Crystal & Symmetry & System & Functional & Remark & Magnetization M [μ_B/atom] \\
\hline
tetragonal Ti$_5$Mn$_4$Ir & P4/mmm, no. 123 & - & r2SCAN & - & 0.00 \\
monoclinic CeGaSe$_2$ & P2$_1$/m, no. 11 & - & r2SCAN & - & 0.00 \\
tetragonal Ba$_2$Mn$_3$Bi$_2$O$_2$ & I4/mmm, no. 139 & - & r2SCAN & - & 0.00 \\
tetragonal Cr$_5$B$_4$ & P$\bar{4}$m2, no. 115 & - & r2SCAN & the magnetic order is undecided & 0.08 \\
orthorhombic BaPdCl$_5$ & Immm, no. 71 & - & r2SCAN+rVV10 & - & 0.00 \\
triclinic Fe$_3$(P$_2$O$_7$)$_2$ & P1, no. 1 & - & r2SCAN+U & - & 0.19 \\
La3SbI3 & I4132 & - & r2SCAN+rVV10 & - & 0.00 \\
CsTl2UBr6 & P21/c & - & r2SCAN+U & - & 0.30 \\
Ti2PtAu & P4/mmm & on the lattice of Ti2PtPd & optB86b-vdW & - & 0.00 \\
tetragonal B$_5$As$_4$P & I$\bar{4}$, no. 82 & - & r2SCAN & - & 0.00 \\
MoFe5 & C2/m & - & LDA & - & 1.61 \\
rhombohedral Ti$_3$Mg$_2$ & R$\bar{3}$m, no. 166 & -0.8% biaxial strain in the (0001) plane & r2SCAN+D3(BJ) & - & 0.43 \\